With r²SCAN+rVV10, we obtain for monoclinic ordered Zr0.5Ti1.5CoGe [Pm] a volume of the conventional unit cell of 123.4 Å³, a number of atoms in the cell of 8 and a volume per atom of 15.42 Å³. Calculations on K5SnP3 [P21/c] with r²SCAN+rVV10 yield a volume of the conventional unit cell of 1064 Å³ and a number of formula units Z of 4. With Stillinger-Weber (force field), we obtain for rhombohedral Cd6SeTe5 [R3] a volume of the conventional unit cell (hexagonal axes, Z = 3) of 1183 Å³ and a volume per atom of 32.86 Å³. Calculations on orthorhombic Mg3SeTe2 [Imm2] with LDA yield a volume of the conventional unit cell (Z = 2) of 366.0 Å³. With PBE, we obtain for rock salt scandium mononitride a volume of the conventional unit cell of 92.22 Å³ and a number of atoms in the cell of 8. Calculations on rhombohedral MoZnPb2O6 [R3m] with r²SCAN yield a volume of the conventional unit cell (hexagonal axes) of 393.9 Å³ and a number of formula units Z of 3. Calculations on monoclinic CeLiNa2Br6 [P2_1/c] with r²SCAN+U yield a volume of the conventional unit cell (Z = 2) of 584.6 Å³. Calculations on hexagonal rubidium cadmium trichloride [P6_3/mmc] with PBEsol yield a volume of the conventional unit cell of 283.4 Å³ and a number of formula units Z of 2. Calculations on orthorhombic osmium dinitride [Pnnm] with HSEsol yield a volume of the conventional unit cell of 52.46 Å³ and a number of atoms in the cell of 6. Calculations on triclinic W5SrGe3 [P-1] with r²SCAN yield a volume of the conventional unit cell of 1381 Å³ and a number of formula units Z of 8. Calculations on B2 ZnY with r²SCAN yield a volume of the conventional unit cell of 45.28 Å³ and a number of formula units Z of 1. Calculations on CdI2-type tin(IV) selenide with PET-MAD-S 1.6+D3(BJ) (machine-learned potential) yield a volume of the conventional unit cell (Z = 1) of 78.28 Å³. With LDA, we obtain for half-Heusler niobium iron antimonide a volume of the conventional unit cell (Z = 4) of 200.0 Å³. With rev-vdW-DF2, we obtain for trigonal Lu2AsBr2 [P-3m1] a volume of the conventional unit cell (Z = 1) of 131.8 Å³. Calculations on Ti3TaMn4 [C2/m] with r²SCAN yield a volume of the conventional unit cell (32 atoms) of 425.2 Å³. Calculations on trigonal Zr3Al6Y25N24 [P-3m1] with r²SCAN yield a volume of the conventional unit cell (Z = 1) of 897.8 Å³. Calculations on VRe8 [I4/mmm] with PBEsol yield a volume of the conventional unit cell of 260.1 Å³ and a number of atoms in the cell of 18. With revTPSS, we obtain for cubic Sn2Sc6O [Fm-3m] a volume of the conventional unit cell of 707.6 Å³, a number of atoms in the cell of 36 and a volume per atom of 19.66 Å³. Calculations on LiSc2Te3 [Immm] with r²SCAN yield a volume of the conventional unit cell (Z = 2) of 307.2 Å³ and a volume per atom of 25.60 Å³. With HSEsol, we obtain for orthorhombic Ni2ZnCa2 [Immm] a volume of the conventional unit cell (10 atoms) of 186.5 Å³. With MACE-MPA-0 (machine-learned potential), we obtain for cubic Ag5Mg [F-43m] a volume of the conventional unit cell (24 atoms) of 472.6 Å³. With r²SCAN+rVV10, we obtain for orthorhombic SnPb2F6 [Cmcm] a volume of the conventional unit cell (Z = 4) of 633.2 Å³. Calculations on tetragonal NiPdGe [P4/nmm] with MACE-MPA-0 (machine-learned potential) yield a volume of the conventional unit cell of 83.81 Å³ and a number of formula units Z of 2. With r²SCAN, we obtain for rhombohedral Y5C [R-3m] a volume of the conventional unit cell (hexagonal axes, Z = 3) of 510.2 Å³.